First-principles data

Q: What does r²SCAN + spin-orbit coupling give for conduction electrons in Au2S in Pn-3m?
A: The thermoelectric power (TEP) at 600 K with doping of 1e+18 per cubic centimetre is -570 uV/K, the thermoelectric power (TEP) at 600 K with doping of 1e+19 per cubic centimetre is -377 uV/K, the thermoelectric power (TEP) at 600 K with doping of 1e+20 per cubic centimetre is -209 uV/K and the thermoelectric power (TEP) at 600 K with doping of 1e+21 per cubic centimetre is -82 uV/K.

Task: estimate the r²SCAN + spin-orbit coupling result for holes in AgNbP2O8 in C2/m (remark: The holes are so heavy that they may hop rather than move in bands, which the calculation assumes).
Answer: thermoelectric power (TEP) at 600 K with doping of 1e+18 per cubic centimetre 808 uV/K, thermoelectric power (TEP) at 600 K with doping of 1e+19 per cubic centimetre 609 uV/K, thermoelectric power (TEP) at 600 K with doping of 1e+20 per cubic centimetre 411 uV/K and thermoelectric power (TEP) at 600 K with doping of 1e+21 per cubic centimetre 208 uV/K